Calculated properties

Task: estimate the r²SCAN result for LaIr2Sb2 (P4/nmm, no. 129).
Answer: DOS at the Fermi level 0.58 per eV per atom

Q: What does r²SCAN give for Cu2Al3 (R-3m)?
A: The DOS at the Fermi level is 0.30 per eV per atom.

Task: estimate the r²SCAN result for Zr2Mn3Fe (C2, no. 5).
Answer: DOS at the Fermi level 0.98 per eV per atom

Q: What does r²SCAN give for Ca4Rh3C5 (C2/m, no. 12)?
A: The DOS at the Fermi level is 0.29 per eV per atom.

Q: What does r²SCAN give for YCrB4-type YbAlB4?
A: The DOS at the Fermi level is 0.31 per eV per atom.

Task: estimate the r²SCAN result for Ba3Au4Si4 (C2/m, no. 12).
Answer: DOS at the Fermi level 0.49 per eV per atom

Task: estimate the r²SCAN result for Ca4PdGe3 (Pmm2).
Answer: DOS at the Fermi level 0.56 per eV per atom

Q: What does r²SCAN give for TaMnNi2 (P4/mmm, no. 123)?
A: The DOS at the Fermi level is 0.40 per eV per atom.

Q: What does r²SCAN give for VFe2B4 (Immm)?
A: The DOS at the Fermi level is 0.38 per eV per atom.

Q: What does r²SCAN give for Ho3Cu4Sn4 (C2/m, no. 12)?
A: The DOS at the Fermi level is 0.20 per eV per atom.

Task: estimate the r²SCAN result for AgAu4In (C2/m, no. 12).
Answer: DOS at the Fermi level 0.29 per eV per atom

Q: What does r²SCAN give for HfTiZnAl (P4mm, no. 99)?
A: The DOS at the Fermi level is 0.57 per eV per atom.

Q: What does r²SCAN give for Ti2PtP2 (P63/mmc, no. 194)?
A: The DOS at the Fermi level is 0.37 per eV per atom.

Task: estimate the r²SCAN result for LaCoRhP2 (I-4m2, no. 119).
Answer: DOS at the Fermi level 0.49 per eV per atom

Q: What does r²SCAN give for Ca3Al5 (P63/mmc, no. 194)?
A: The DOS at the Fermi level is 0.31 per eV per atom.

Q: What does r²SCAN give for YAgGa2Al (I-4m2, no. 119)?
A: The DOS at the Fermi level is 0.19 per eV per atom.

Q: What does r²SCAN give for Sr2Ir4SnAs3 (P-4m2)?
A: The DOS at the Fermi level is 0.35 per eV per atom.

Q: What does r²SCAN give for MgZr6Zn23 (Fm-3m)?
A: The DOS at the Fermi level is 0.25 per eV per atom.

Task: estimate the r²SCAN result for Y2Pt3AlSi4 (P-4m2, no. 115).
Answer: DOS at the Fermi level 0.26 per eV per atom

Q: What does r²SCAN give for LaHfTaIr2 (I-4m2, no. 119)?
A: The DOS at the Fermi level is 0.56 per eV per atom.

Task: estimate the r²SCAN result for Ba4GaNb3O12 (Im-3m, no. 229).
Answer: DOS at the Fermi level 0.24 per eV per atom

Task: estimate the r²SCAN result for TiPd5P (P4/mmm, no. 123).
Answer: DOS at the Fermi level 0.49 per eV per atom

Task: estimate the r²SCAN result for Pd8AlSn2 (Immm).
Answer: DOS at the Fermi level 0.29 per eV per atom

Task: estimate the r²SCAN result for TbCu4In (F-43m, no. 216).
Answer: DOS at the Fermi level 0.035 per eV per atom